r2SCAN+rVV10 gives Br3 Eu2 Mg1 P1 (P-3m1, No. 164) a unit cell volume (Z = 2) of 423.2 Å³.
DFT (r2SCAN) gives Bi2 Ni3 O12 Sr2 (P312, No. 149) a unit cell volume of 270.2 Å³, a number of atoms in the cell of 19 and a volume per atom of 14.22 Å³.
PET-OMat-S (machine-learned potential) predicts that N2 Sn1 Zn1 (P-6m2, No. 187) has a unit cell volume of 53.10 Å³ and a number of atoms in the cell of 4.
DFT (r2SCAN) gives Ag1 Au2 Mg4 Rh1 (R-3m, No. 166) a unit cell volume (hexagonal axes) of 400.7 Å³ and a number of formula units Z of 3.
r2SCAN+rVV10 predicts that As7 Ga5 I2 Sn2 (Imm2, No. 44) has a unit cell volume of 854.4 Å³, a number of atoms in the cell of 32 and a volume per atom of 26.70 Å³.
r2SCAN+rVV10 gives Al2 Ba1 Hf1 O6 (R32, No. 155) a unit cell volume (hexagonal axes) of 321.5 Å³ and a number of atoms in the cell of 30.
r2SCAN+rVV10 gives Sb8 Te9 (R-3m, No. 166) a unit cell volume (hexagonal axes, Z = 3) of 1660 Å³.
MACE-MPA-0 (machine-learned potential) predicts that Nb1 Ni4 Si4 Zr1 (Cmmm, No. 65) has a unit cell volume (20 atoms) of 265.6 Å³ and a volume per atom of 13.28 Å³.
DFT (PBE) predicts that B3 N1 O3 (R3m, No. 160) has a unit cell volume (hexagonal axes) of 138.2 Å³ and a number of atoms in the cell of 21.
DFT (r2SCAN) gives Ba2 La1 O6 Sb1 (Pn-3, No. 201) a unit cell volume of 649.2 Å³ and a number of atoms in the cell of 40.
r2SCAN+U predicts that Ni1 O6 Si2 Sr1 (I4, No. 79) has a unit cell volume (Z = 4) of 507.6 Å³ and a volume per atom of 12.69 Å³.
DFT (PBEsol) gives Sn2Bi2Te4S (Cm) a unit cell volume of 581.1 Å³, a number of formula units Z of 2 and a volume per atom of 32.28 Å³.
rev-vdW-DF2 predicts that Pt1 Y1 (Cmcm, No. 63) has a unit cell volume of 176.1 Å³ and a number of atoms in the cell of 8.
DFT (r2SCAN) gives Mn5 Sc2 (C2, No. 5) a unit cell volume (Z = 6) of 707.7 Å³.
r2SCANh predicts that C2 Ce2 Pb1 (C2/c, No. 15) has a unit cell volume of 454.0 Å³ and a number of formula units Z of 4.
optB88-vdW gives VTaSi (P4/nmm) a unit cell volume of 94.28 Å³ and a number of atoms in the cell of 6.